First-principles data

1. Cu1 Ru1 Sb6 in C2/m: r²SCAN+rVV10 zz component of the Ru electric-field-gradient tensor in its principal axis system 2.61 ×10²¹ V/m², electric field gradient asymmetry η at the ruthenium nucleus 0.85, Ru quadrupolar coupling magnitude 29.1 MHz, highest ν_NQR(Ru) 7.87 MHz, zz component of the Cu electric-field-gradient tensor in its principal axis system 0.77 ×10²¹ V/m², electric field gradient asymmetry η at the copper nucleus 0.95